compound & space group & theory & result \\
\hline
CoAl2 & Fm-3m & DFT-r2SCAN & volume of the conventional unit cell (12 atoms) 177.2 Å³ \\
Ti4Fe3Co5 & P-6m2 & DFT-r2SCAN & unit cell volume 153.1 Å³; number of atoms in the cell 12 \\
W2Nb4C5Si & P3m1 & r²SCAN+SOC & unit cell volume 142.9 Å³; number of atoms in the cell 12 \\
TlCuAgInCl6 & R3 & DFT-r2SCAN & cell volume (hexagonal axes) 847.5 Å³; number of formula units Z 3 \\